Computed values

## ScRuNOF6 [Aea2, orthorhombic]
r2SCAN+rVV10, harmonic, at constant volume results
r²SCAN-calculated harmonic lattice heat capacity C_v at 298 K: 193 J/(mol K)

## iron cobalt germanide (FeCoGe4) [I4/mcm, tetragonal]
r²SCAN results
distance to the convex hull: 201 meV atom⁻¹
cohesion energy: 4.03 eV per atom
density of states at the Fermi energy: 0.37 per eV per atom
bare electronic specific heat coefficient γ: 5.22 mJ/(mol K²)
ρ: 7.81 g/cm^3

## NiPS [P2_13, cubic]
r²SCAN results
vibrational entropy S_vib at T = 50 K: 2.1 J/(mol K)
vibrational entropy S_vib at T = 100 K: 13.5 J/(mol K)
vibrational entropy S_vib at T = 200 K: 42.9 J/(mol K)
vibrational entropy S_vib at T = 298 K: 67.2 J/(mol K)
vibrational entropy S_vib at T = 600 K: 115.5 J/(mol K)
vibrational entropy S_vib at T = 1000 K: 153.0 J/(mol K)

## V2CoPtH [P4/mmm]
r²SCAN results
distance to the convex hull: 33 meV atom⁻¹
cohesion energy: 4.77 eV per atom
density of states at the Fermi energy: 0.46 per eV per atom
bare electronic specific heat coefficient γ: 5.45 mJ/(mol K²)
ρ: 11.01 g/cm^3
energy of formation including the spin-orbit interaction: -0.355 eV per atom

## ordered Sn0.25Ge0.5Si0.25O2 [Cmmm, orthorhombic]
PBEsol results
softest optical mode frequency at q = 0 (negative if unstable): 147.8 1/cm
mean clamped-ion dielectric constant: 4.242
average linear thermal expansion coefficient at room temperature: 5.294 ppm/°C
Grüneisen parameter at room temperature: 1.202
C_p(300 K): 51.72 J/(mol K)
S(298.15 K): 41.73 J/(mol K)

## La-Rh-Ag-In compound La2RhAgIn [P2_1/m, monoclinic]
r²SCAN results
distance to the convex hull: 56 meV atom⁻¹
cohesion energy: 4.31 eV per atom
density of states at the Fermi energy: 0.67 per eV per atom
bare electronic specific heat coefficient γ: 7.90 mJ/(mol K²)
ρ: 7.66 g/cm^3

## RhPd3B2 [Pm]
r²SCAN results
distance to the convex hull: 13 meV atom⁻¹
cohesion energy: 5.33 eV per atom
density of states at the Fermi energy: 0.24 per eV per atom
bare electronic specific heat coefficient γ: 3.42 mJ/(mol K²)
ρ: 9.83 g/cm^3

## La-Mg compound La3Mg [I4/mmm, tetragonal]
r²SCAN results
distance to the convex hull: 34 meV atom⁻¹
cohesion energy: 3.42 eV per atom
density of states at the Fermi energy: 1.18 per eV per atom
bare electronic specific heat coefficient γ: 11.12 mJ/(mol K²)
ρ: 5.47 g/cm^3

## platinum tin antimonide (Pt2SnSb) [Pmma, orthorhombic]
r²SCAN results
distance to the convex hull: 11 meV atom⁻¹
cohesion energy: 4.81 eV per atom
density of states at the Fermi energy: 0.43 per eV per atom
bare electronic specific heat coefficient γ: 4.04 mJ/(mol K²)
ρ: 12.74 g/cm^3
energy of formation including the spin-orbit interaction: -0.479 eV per atom

## iron nickel arsenide (FeNiAs) [P-62m, hexagonal]
PBEsol+DMFT results
remark: not the ground state
Sommerfeld coefficient: 43.38 mJ/(mol K²)

## Hg2SiTe4 [I-4, tetragonal]
r2SCAN+rVV10 results
C_V at 50 K: 93.1 J/(mol K)
C_V at 100 K: 134.4 J/(mol K)
C_V at 200 K: 159.6 J/(mol K)
C_V at 298 K: 167.3 J/(mol K)
C_V at 600 K: 172.9 J/(mol K)
C_V at 1000 K: 173.6 J/(mol K)

## Ca3Mg2Ag [Cmmm]
r²SCAN results
distance to the convex hull: 54 meV atom⁻¹
cohesion energy: 2.22 eV per atom
density of states at the Fermi energy: 0.82 per eV per atom
bare electronic specific heat coefficient γ: 11.64 mJ/(mol K²)
ρ: 2.64 g/cm^3

## Ta2Ti2CN [P-3m1, trigonal]
PBEsol+DMFT results
Sommerfeld coefficient: 12.744 mJ/(mol K²)

## Cr-Fe compound Cr3Fe [Cmcm, orthorhombic], biaxial ε_∥ = -1.6%, (001) plane
PBEsol+DMFT results
Sommerfeld coefficient: 44.72 mJ/(mol K²)

## titanium vanadium oxide (TiV3O9) [Cc, monoclinic]
r2SCAN+U results
vibrational entropy S_vib at T = 50 K: 25 J/(mol K)
vibrational entropy S_vib at T = 100 K: 73 J/(mol K)
vibrational entropy S_vib at T = 200 K: 176 J/(mol K)
vibrational entropy S_vib at T = 298 K: 261 J/(mol K)
vibrational entropy S_vib at T = 600 K: 450 J/(mol K)
vibrational entropy S_vib at T = 1000 K: 606 J/(mol K)

## cubic Laves phase LuCo2 [Fd-3m, cubic]
PBEsol, quasi-harmonic to first order, at constant pressure, with the electrons' part, if any results
constant-pressure heat capacity at room temperature calculated with PBEsol: 75.0 J/(mol K)